First-principles data

| Compound | Space group | Case | Theory | Result |
|---|---|---|---|---|
| BeIr<sub>2</sub>ThSi | I4mm | element: Ir | PBEsol, harmonic | PBEsol first phonon gap edge ratio (upper/lower, 1 if gapless) 2.01; PBEsol zero-point energy 44.1 meV per atom; vibrational entropy at 298 K (PBEsol) 148.0 J/(mol K); normalized first moment of the Ir partial phonon DOS (PBEsol) 133 cm-1; PBEsol average force constant of iridium 244 N/m; DFT-PBEsol per-axis ⟨u²⟩^(1/2) of Ir at T = 0 K 0.0276 Å |
| YNiC | P42/mmc | - | PBEsol, harmonic | PBEsol first phonon gap edge ratio (upper/lower, 1 if gapless) 1.19; PBEsol zero-point energy 59.3 meV per atom; vibrational entropy at 298 K (PBEsol) 71.4 J/(mol K) |
| AlAuLu | P-62m | element: Au | PBEsol, harmonic | PBEsol first phonon gap edge ratio (upper/lower, 1 if gapless) 1.65; PBEsol zero-point energy 26.5 meV per atom; vibrational entropy at 298 K (PBEsol) 115.8 J/(mol K); normalized first moment of the Au partial phonon DOS (PBEsol) 92 cm-1; PBEsol average force constant of gold 112 N/m; DFT-PBEsol per-axis ⟨u²⟩^(1/2) of Au at T = 0 K 0.0324 Å |
| PaCsSe<sub>3</sub> | Pm-3m | element: Cs | PBEsol, harmonic | PBEsol first phonon gap edge ratio (upper/lower, 1 if gapless) 1.04; PBEsol zero-point energy 17.9 meV per atom; vibrational entropy at 298 K (PBEsol) 245.0 J/(mol K); PBEsol phonon frequency of the octahedral tilting mode (imaginary shown as negative) 27 cm-1; normalized first moment of the Cs partial phonon DOS (PBEsol) 49 cm-1; PBEsol average force constant of cesium 20 N/m |
| LiSi<sub>4</sub>C<sub>2</sub>N<sub>3</sub> | Cmc2<sub>1</sub> | - | PBEsol, harmonic | PBEsol first phonon gap edge ratio (upper/lower, 1 if gapless) 1.08; PBEsol zero-point energy 106.0 meV per atom; vibrational entropy at 298 K (PBEsol) 93 J/(mol K) |
| IrSb | P6<sub>3</sub>/mmc | element: Sb | PBEsol, harmonic | PBEsol first phonon gap edge ratio (upper/lower, 1 if gapless) 1; PBEsol zero-point energy 22.8 meV per atom; vibrational entropy at 298 K (PBEsol) 82.0 J/(mol K); harmonic C<sub>v</sub>(298 K) from PBEsol 48.2 J/(mol K); normalized first moment of the Sb partial phonon DOS (PBEsol) 144 cm-1; DFT-PBEsol per-axis ⟨u²⟩^(1/2) of Sb at T = 298 K 0.071 Å |
| BeTiB | Imma | - | PBEsol, harmonic | PBEsol first phonon gap edge ratio (upper/lower, 1 if gapless) 1; PBEsol zero-point energy 88.1 meV per atom; vibrational entropy at 298 K (PBEsol) 36.9 J/(mol K) |
| BeMoGe | Cmcm | element: Ge | PBEsol, harmonic | PBEsol first phonon gap edge ratio (upper/lower, 1 if gapless) 1.62; PBEsol zero-point energy 60.5 meV per atom; vibrational entropy at 298 K (PBEsol) 63.6 J/(mol K); harmonic C<sub>v</sub>(298 K) from PBEsol 59.7 J/(mol K); normalized first moment of the Ge partial phonon DOS (PBEsol) 192 cm-1; DFT-PBEsol per-axis ⟨u²⟩^(1/2) of Ge at T = 298 K 0.062 Å |